DFT-r2SCAN gives SnIn3Mg4Ba2 (space group P-4m2) a CIE 1976 lightness of 76, a colour parameter a* of 0.00, a b* value of -4 and a C* of 4.
DFT-r2SCAN predicts that BaSi4O9 (space group P-6c2) has an ab-plane hole mass of 6.1 m₀ and a hole effective mass along the c axis of 1.2 m₀.
revTPSS predicts that crocoite (lead chromate) has a ΔHf of -1.6 eV per atom. In experiments on it, the formation enthalpy is -930.9 kJ/mol (298.15 K).
r²SCAN with HSE06 band edges gives the copper self-interstitial in 3R-CuLaO2 (remark: further charges may be stable) a zero-phonon energy for hole capture at a centre of charge 0 of 2.70 eV, a structural relaxation energy after a defect of charge 0 captures a hole of 0.77 eV, a PL peak position for radiative hole capture by the 0 charge state of 1.92 eV and a luminescence band width at room temperature for capture of a hole by the defect with charge 0 of 0.50 eV.